DFT results

Formula, lab value, Method, Remark, Result
CdZnTe2(100) [zincblende (110)] covered by LaGaO3(001), -, r²SCAN+rVV10, -, work of separation W_sep 0.72 J/m2; shortest film–substrate distance 1.95 angstrom; interface dipole potential step ΔV -0.62 eV
"P42/mnm ZnF2(100) on Fm-3m CaO(100), fit 2", -, r²SCAN+rVV10, -, work of separation W_sep 0.525 J/m2; shortest film–substrate distance 1.92 angstrom; interface dipole potential step ΔV 1.96 eV
La3TaO7(100) covered by TiAl3(001), -, r²SCAN+rVV10, this method failed a lab check: work of separation, work of separation W_sep 1.43 J/m2
"Pm-3m MgAu(110) on P63/mmc Ru(0001), fit 2", -, r²SCAN+rVV10, -, work of separation W_sep 3.06 J/m2; shortest film–substrate distance 2.64 angstrom; ΔΦ (MgAu relative to Ru) -0.973 eV
Cu2CdSnS4(001) covered by ScPd3(100), -, r²SCAN+rVV10, this method failed a lab check: work of separation, work of separation W_sep 1.97 J/m2
CdTe(110) covered by TiSe2(0001), -, r²SCAN+rVV10, this method failed a lab check: work of separation, work of separation W_sep 0.20 J/m2
Cu(111) in contact with MgO(110), Cu on MgO: work of adhesion = 0.63 J/m² (liquid metal containing dissolved oxygen), r²SCAN+rVV10, this method failed a lab check: a work of adhesion's change between two substrates, "work of separation W_sep 1.76 J/m2; min(W_sep, 2γ_metal) 1.76 J/m2; contact angle θ 92.8 deg"
YCuS2(001) covered by Zn(0001), -, r²SCAN+rVV10, this method failed a lab check: work of separation, work of separation W_sep 0.48 J/m2
SrHCl(001) covered by CuCrO2(1-102), -, r²SCAN+rVV10, -, work of separation W_sep 0.454 J/m2; shortest film–substrate distance 2.61 angstrom; interface dipole potential step ΔV 0.348 eV
ZnSnSb2(110) covered by NdMg2(110), -, r²SCAN+rVV10, this method failed a lab check: work of separation, work of separation W_sep 1.90 J/m2
I41/amd HfSiO4(110) on Pnma Mg2SiO4(100), -, r²SCAN+rVV10, -, work of separation W_sep 0.671 J/m2; shortest film–substrate distance 1.98 angstrom; interface dipole potential step ΔV 0.0546 eV
Ibam SiSe2(010) on Pbca PdSe2(001), -, r²SCAN+rVV10, -, work of separation W_sep 0.29 J/m2; shortest film–substrate distance 3.38 angstrom; interface dipole potential step ΔV -0.22 eV
R-3m Sb(01-15) on R-3c GaF3(0001), -, r²SCAN+rVV10, this method failed a lab check: work of separation, work of separation W_sep 0.334 J/m2
CaCd2As2(0001) covered by cubic CuI(111)A, -, r²SCAN+rVV10, -, work of separation W_sep 0.898 J/m2; shortest film–substrate distance 2.39 angstrom; interface dipole potential step ΔV 0.760 eV
Tl(0001) on TiSi2(001) (C54 structure), -, r²SCAN+rVV10, -, "work of separation W_sep 1.22 J/m2; min(W_sep, 2γ_metal) 0.94 J/m2; contact angle θ 0 deg; interface spacing 2.69 angstrom"
I-42m Cu2HgGeS4(110) on F-43m HfPdSn(110), -, r²SCAN+rVV10, -, work of separation W_sep 2.25 J/m2; shortest film–substrate distance 2.40 angstrom; interface dipole potential step ΔV 1.13 eV